{"formula": "corundum Al2O3", "sg": "R-3c", "case": "migration of the In_Al–V_Al pair, triply negative", "xc": "r²SCAN", "migration barrier for 3D diffusion [eV]": 2.62, "maximum saddle-point energy of jumps in which the solute moves [eV]": 2.54}
{"formula": "monoclinic ZrO2", "sg": "P21/c", "case": "Mo interstitial migration, doubly positive, unpaired electrons: 2", "xc": "r²SCAN", "remark": "In HSE06 the form with 0 unpaired electrons is 0.13 eV lower, and its own barrier is 3.35 eV", "E_mig along [1 0 1] [eV]": 2.56, "upper limit on E_mig for 3D diffusion [eV]": 2.75}